## ordered Ta0.25Nb0.75 (space group Fm-3m)
DFT (PBE) results
formation enthalpy: 0.00 eV per atom

## C15 CaPd2 (space group Fd-3m)
DFT (PBEsol) results
remark: without LO-TO splitting
top zone-centre optical mode: 258 cm-1

## LaN3W (space group Ima2), point defect H_i
a hydrogen-like model (on r2SCAN's band mass) results
remark: a hydrogen-like estimate
defect donor level below the conduction band edge: 0.00 eV
trap depth of the deepest defect level, relative to the nearest band edge: 0.00 eV

## MoNbSi8W2 (space group Cmmm)
DFT (PBEsol) results
θ_D from elastic constants: 631.2 K